Np₂K₅F₁₂ [C2/m] by r²SCAN -> Np local moment 3.03 μB